Calculations on CdFeSn(PO₄)₃ (R3c) with r2SCAN+U yield a unit cell volume (hexagonal axes, 108 atoms) of 1403 Å³ and a volume per atom of 12.99 Å³. With CHGNet 0.3.0 (machine-learned potential), we obtain for MgZrO₃ (I4/mcm) a unit cell volume (20 atoms) of 255.3 Å³ and a volume per atom of 12.77 Å³. With SevenNet-0+D3(BJ) (machine-learned potential), we obtain for Sr₂Si (Pnma) a unit cell volume (Z = 4) of 384.4 Å³. With PBEsol, we obtain for TaRuCoGa (F-43m) a unit cell volume of 218.7 Å³, a number of formula units Z of 4 and a volume per atom of 13.67 Å³. Calculations on Pb₃Sn₂S₅ (R3̄m) with HSE06 yield a unit cell volume (hexagonal axes, Z = 3) of 772.9 Å³. Calculations on RhAgCuAl5 (P3m1) with r²SCAN yield a unit cell volume (Z = 1) of 123.5 Å³. With r²SCAN, we obtain for AlB2-type TiB2 (P6/mmm) a unit cell volume of 25.53 Å³ and a number of atoms in the cell of 3. Calculations on La2Al2Ge (Cmcm) with r²SCAN yield a unit cell volume (Z = 4) of 517.8 Å³ and a volume per atom of 25.89 Å³. With PET-MAD-S 1.6 (machine-learned potential), we obtain for CuInSSe (P3m1) a unit cell volume (Z = 1) of 92.05 Å³ and a volume per atom of 23.01 Å³. With OFR2, we obtain for MoW₃ (Immm) a unit cell volume of 125.5 Å³ and a number of atoms in the cell of 8. Calculations on V₃Cr₂IrSi₂ (Pmm2) with r²SCAN yield a unit cell volume of 100.6 Å³ and a number of formula units Z of 1. Calculations on W2MoSi6 (C222) with PBEsol yield a unit cell volume (Z = 2) of 239.3 Å³. Calculations on Sn₂AsI (R3̄m) with PBEsol yield a unit cell volume (hexagonal axes) of 355.3 Å³ and a number of atoms in the cell of 12. Calculations on SrZrO₂ (R3m) with vdW-DF-C09 yield a unit cell volume (hexagonal axes, 12 atoms) of 223.0 Å³ and a volume per atom of 18.58 Å³. With HSE06, we obtain for InBr (Cmcm) a unit cell volume (Z = 4) of 271.6 Å³ and a volume per atom of 33.95 Å³. Calculations on Pt₂InF₈ (C2/m) with r²SCAN yield a unit cell volume of 335.4 Å³ and a number of formula units Z of 2. Calculations on ScPdP (P2₁/m) with r²SCAN yield a unit cell volume of 283.9 Å³ and a number of formula units Z of 6. With r²SCAN, we obtain for SnO₂ (P3₁21) a unit cell volume (9 atoms) of 149.3 Å³. Calculations on CsTlBr₂F₂ (P4/mmm) with r²SCAN yield a unit cell volume (Z = 1) of 178.6 Å³. With r2SCAN+rVV10, we obtain for NaCaSb (F4̄3m) a unit cell volume of 394.2 Å³, a number of formula units Z of 4 and a volume per atom of 32.85 Å³. Calculations on TaVN (P4/nmm) with PBEsol yield a unit cell volume (Z = 2) of 68.12 Å³ and a volume per atom of 11.35 Å³. With LDA, we obtain for WMoS₄ (P6̄m2) a unit cell volume of 101.9 Å³ and a number of formula units Z of 1. Calculations on TaNbPd₄ (Cmmm) with HISS yield a unit cell volume (12 atoms) of 187.6 Å³. Calculations on ScGa₂AlN₄ (Cm) with PET-MAD-S 1.6 (machine-learned potential) yield a unit cell volume of 189.9 Å³, a number of atoms in the cell of 16 and a volume per atom of 11.87 Å³.